We ran r2SCAN on Sc6Mg2O (Fm-3m) (remark: the magnetic order is undecided) and found that its net magnetic moment μ is 0.1 Bohr magnetons per atom.

We ran r2SCAN+rVV10 on C14H12BBrF4O2 (P-1) and found that its E_form is -0.5 eV/atom.

When CaIrZn2 (Cmcm) is calculated with r2SCAN, the Vzz at the Ca nucleus is 3.18 ×10²¹ V/m², the quadrupole asymmetry parameter for calcium is 0.94, the abs(CQ) for Ca is 3.14 MHz, the highest NQR transition frequency for Ca is 0.608 MHz, the Vzz at the Zn nucleus is 5.16 ×10²¹ V/m² and the quadrupole asymmetry parameter for zinc is 0.18.

We ran r2SCAN+rVV10 on C7H7ClO4 (P-1) and found that its distance between the nearest hydrogen and oxygen atoms is 0.97 Å, its distance between the nearest carbon and hydrogen atoms is 1.08 Å, its distance between the nearest carbon and oxygen atoms is 1.25 Å, its dNN(C–C) is 1.38 Å and its distance between the nearest carbon and chlorine atoms is 1.74 Å.

We ran r2SCAN on Nb2Ir2InSb (I-42d) and found that its average ion-clamped dielectric constant is 20.38.

We ran r2SCAN on ZrNi2Al5 (I4/mmm) and found that its a-axis resistivity at room temperature is 11 micro-ohm cm and its resistivity parallel to c at room temperature is 25 micro-ohm cm.

Measurements on Fe3Al (Fm-3m) find a saturation moment per atom of 1.3 μB. We ran r2SCAN on Fe3Al (Fm-3m) and found that its net magnetic moment μ is 1.9 Bohr magnetons per atom.

When WSb2S (C2/m) is calculated with r2SCAN, the E_form is -0.3 eV/atom.

When CaPtGe (Imm2) is calculated with r2SCAN, the average net Bader charge per Ca atom is 1.41 e, the average net Bader charge per Pt atom is -1.24 e and the average net Bader charge per Ge atom is -0.16 e.

When GaAlTe2 (P-6m2) is calculated with DD-r2SCANH with spin-orbit coupling, the DD-r²SCANH Eg(min. direct) − Eg(fundamental) is 0.67 eV.

When YInN (P3m1) (4 + 4 superlattice) is calculated with r2SCAN, the average DOS within approximately ±0.4 eV of the Fermi level is 0.476 states/eV per atom.

When C on O's site next to interstitial Cu in α-Al2O3 (R-3c) is calculated with PBE0 (remark: C_O–Cu_i(+4) may not be converged; the host may rearrange around C_O–Cu_i(+3); a level of C_O–Cu_i may be missing), the (4+/3+) defect level above the top of the valence band is 2.54 eV.

When RbBa2MnCl8 (P-1) is calculated with r2SCAN+U+rVV10, the electron density-of-states effective mass is 6.3 m_e, the Nc at room temperature is 4e+20 cm⁻³, the energy difference from the first conduction band to the next with the same spin is 4.55 eV, the E_CBM(opposite spin) − E_CBM is 2.51 eV, the hole mass is 4.3 m_e and the valence band DOS mass is 4.6 m_e.

We ran r2SCAN+rVV10 on C9H5FN2O3 (P2_1/c) and found that its Vzz at the F nucleus is 27.4 ×10²¹ V/m² and its quadrupole asymmetry parameter for fluorine is 0.17.

When CaAg2F6 (P-1) is calculated with r2SCAN+rVV10, the highest lattice vibrational frequency is 468 1/cm, the highest Γ-point LO phonon wavenumber is 468 1/cm, the mean vibrational frequency is 235 1/cm, the equivalent Debye temperature for the first phonon frequency moment is 450 K, the maximum phonon gap is 0 1/cm and the zero-point energy (ZPE) is 43.6 meV atom⁻¹.

We ran r2SCAN+rVV10 on mercuric bromoiodide (Cmc2_1) and found that its CBM effective mass is 0.41 m_e.

We ran HSE06 on the (11-20) surface of Y4C2Te (R-3m) (5.5 Å film) (remark: doubtful: it includes the strain energy of another functional's geometry) and found that its surface energy per unit area is 1.2 J m⁻².

We ran r2SCAN+U on BaTiF5 (C2/c) and found that its mean atomic volume is 19 Å3/atom.

When Zr2Pt2GeSi (R3m) is calculated with SevenNet-0 (machine-learned potential) (remark: without LO-TO splitting), the highest optical phonon frequency at Γ is 241 1/cm.

We ran HSE06 on neutral mercury on the tellurium site (HgTe) (4-fold site) in HgZn2Te3 (C2) (24-atom cell) and found that its computed largest gap near EF is 0.460 eV and its computed electronic gap between occupied and empty levels is 0.104 eV.

We ran r2SCAN on Ba3Bi4O12 (Im-3m) and found that its density is 7.63 g/cm3, its decomposition energy (negative if stable) is 21 meV atom⁻¹, its cohesive energy (E_coh) is 4.34 eV/atom and its total DOS at the Fermi energy is 0.08 per eV per atom.

When testibiopalladite (PdSbTe) is calculated with PBEsol+SOC, the unscreened plasma frequency is 3.8 eV, the RMS Fermi speed is 0.54 ×10⁶ m/s, the total DOS at the Fermi level (both spins) is 0.43 per eV per atom, the λep is 0.37, the electron-phonon coupling parameter for transport is 0.37 and the phonon energy at 50% of the integrated transport EPC strength λtr is 10 meV.

When CH3NdO7S (P43) is calculated with r2SCAN+rVV10 (remark: 4f levels left out), the formation energy relative to the convex hull is 34 meV atom⁻¹ and the density is 3.68 g/cm3.

We ran r2SCAN with HSE06 band edges on S vacancy in SrSc2S4 (Pnma) (site 4c at 0.38 0.25 0.53) (remark: further charges may be stable) and found that its (2+/+) defect level above the top of the valence band is 2.21 eV, its (2+/+) defect level below the bottom of the conduction band is 0.12 eV, its (+/0) defect level above the top of the valence band is 2.30 eV and its (+/0) defect level below the bottom of the conduction band is 0.03 eV.

When a Ti6Ru5Ir(001) slab (Immm) (6.5 Å film) is calculated with PBEsol, the average DOS within approximately ±0.2 eV of the Fermi level is 0.798 states/eV per atom.

We ran HSE06 on HfZr2Ni4Ge2Si2 (Immm) and found that its mean atomic volume is 14 Å3/atom.

We ran r2SCAN on Li4Ta3NbO12 (R3) and found that its net magnetic moment μ is 0.0 Bohr magnetons per atom.

When RhNb3Te6 (P6_322) is calculated with r2SCAN, the Te 5p orbital occupancy per atom is 4.1 and the tellurium 5p band centre (filled states only, Fermi level at zero) is -3.73 eV.

When a La2Ni(110) slab (C2/m) (10.5 Å film) is calculated with BLYP (remark: doubtful: it includes the strain energy of another functional's geometry), the surface energy per unit area is 0.7 J m⁻².

We ran r2SCAN on AgVO2F2 (P2_1/m) and found that its computed Eg is 1.3 eV.

When TiVPtZn (F-43m) is calculated with r2SCAN, the σ_abs/V for a small spherical nanoparticle in water at λ = 400–700 nm is 8.7 μm²/μm³ and the σ_abs/V for a small spherical nanoparticle in water at λ = 700–1350 nm is 1.1 μm²/μm³.

When Zr2TiInO (P4/mmm) is calculated with r2SCAN, the mean atomic volume is 17 Å3/atom.